DFT results

We ran r2SCAN+rVV10 on tetragonal NbPd3 (001) on rock-salt KH (100) and found that its minimum distance across the interface d_min is 2.01 angstrom and its interfacial dipole shift is 4.72 eV. We ran r2SCAN+rVV10 on SiO2 (100) (I-42d) on rhombohedral KTbS2 (10-14) and found that its minimum distance across the interface d_min is 2.13 angstrom. When Im-3m Ta(110) on P63mc CuI(10-10) is calculated with r2SCAN+rVV10, the minimum distance across the interface d_min is 2.60 angstrom and the interfacial dipole shift is 0.0321 eV. When bcc Ta (100) on rhombohedral AgScO2 (01-12) is calculated with r2SCAN+rVV10, the minimum distance across the interface d_min is 2.04 angstrom and the interfacial dipole shift is 1.30 eV. When trigonal PtSe2 (0001) on rhombohedral Bi2GeTe4 (0001) is calculated with r2SCAN+rVV10, the minimum distance across the interface d_min is 3.47 angstrom. When P6/mmm MgB2(10-10) on P-3m1 Pd3P2S8(0001) is calculated with r2SCAN+rVV10, the minimum distance across the interface d_min is 1.98 angstrom and the interfacial dipole shift is -1.26 eV. We ran r2SCAN+rVV10 on Fd-3m CoAl2O4(111) on P63/mmc MoS2(0001) and found that its minimum distance across the interface d_min is 2.60 angstrom and its interfacial dipole shift is 0.42 eV. When fcc Pd (110) on orthorhombic Pb3O4 (100) is calculated with r2SCAN+rVV10, the minimum distance across the interface d_min is 2.03 angstrom and the interfacial dipole shift is -0.202 eV. We ran r2SCAN+rVV10 on trigonal TiTe2 (0001) on cubic CaTe (100) and found that its minimum distance across the interface d_min is 3.65 angstrom and its interfacial dipole shift is 0.327 eV. We ran r2SCAN+rVV10 on P6/mmm YSi2(10-10) on P-6m2 WN(10-12) and found that its minimum distance across the interface d_min is 2.51 angstrom and its ΔΦ (YSi2 relative to WN) is 0.207 eV. When fcc Ag (100) on monoclinic Al2O3 (100) is calculated with r2SCAN+rVV10, the minimum distance across the interface d_min is 2.69 angstrom and the interfacial dipole shift is 1.08 eV. When tetragonal Sr2Nb5O9 (001) on zircon-type HfSiO4 (110) is calculated with r2SCAN+rVV10, the minimum distance across the interface d_min is 2.30 angstrom and the interfacial dipole shift is -0.83 eV. We ran r2SCAN+rVV10 on I41md NbP(001) on F-43m InSb(100) and found that its minimum distance across the interface d_min is 2.88 angstrom. When tetragonal YSi2 (001) on tetragonal TaAs (001) is calculated with r2SCAN+rVV10, the minimum distance across the interface d_min is 2.47 angstrom. We ran r2SCAN+rVV10 on cubic Fe (100) on cubic KMgF3 (100) and found that its minimum distance across the interface d_min is 2.36 angstrom and its interfacial dipole shift is 1.46 eV. When cubic ScAl3 (111) on tetragonal TeO2 (101) is calculated with r2SCAN+rVV10, the minimum distance across the interface d_min is 1.78 angstrom and the interfacial dipole shift is 0.97 eV. We ran r2SCAN+rVV10 on tetragonal TiAl3 (001) on TiO2 (112) (I4_1/amd) and found that its minimum distance across the interface d_min is 1.86 angstrom and its interfacial dipole shift is -1.11 eV. When trigonal PtSe2 (0001) on zinc-blende AlSb (110) is calculated with r2SCAN+rVV10, the minimum distance across the interface d_min is 2.58 angstrom and the interfacial dipole shift is 0.40 eV. We ran r2SCAN+rVV10 on Fm-3m NdTe(100) on I41md TaP(001) and found that its minimum distance across the interface d_min is 2.80 angstrom and its ΔΦ (NdTe relative to TaP) is -1.40 eV. When bcc Ta (110) on monoclinic CaGa4O7 (100) is calculated with r2SCAN+rVV10, the minimum distance across the interface d_min is 2.01 angstrom and the interfacial dipole shift is 0.72 eV. We ran r2SCAN+rVV10 on P-6m2 WN(0001) on Pnma SrV2O6(001) and found that its minimum distance across the interface d_min is 1.83 angstrom and its interfacial dipole shift is 0.80 eV. We ran r2SCAN+rVV10 on trigonal PtSe2 (0001) on SiO2 (101) (P4_12_12) and found that its minimum distance across the interface d_min is 2.11 angstrom and its interfacial dipole shift is -2.29 eV. When cubic CdSe (110) on cuprite Cu2O (110) is calculated with r2SCAN+rVV10, the minimum distance across the interface d_min is 2.27 angstrom. We ran r2SCAN+rVV10 on bcc Nb (110) on orthorhombic P (010) and found that its minimum distance across the interface d_min is 2.42 angstrom and its interfacial dipole shift is 0.52 eV.